Computed values

AgAuCa₂ in Fm-3m by LDA+SOC → unit cell volume 352.9 Å³, number of formula units Z 4
Al₄AgPt₂Ru in Pmmm by HSE → unit-cell volume (8 atoms) 115.2 Å³
Sn3Si2GeN8 in Cm by GGA-PBEsol → cell volume (28 atoms) 308.1 Å³, volume per atom 11.00 Å³
BaSeP₂O₈ in C2/m by AM05 → cell volume V (Z = 2) 337.8 Å³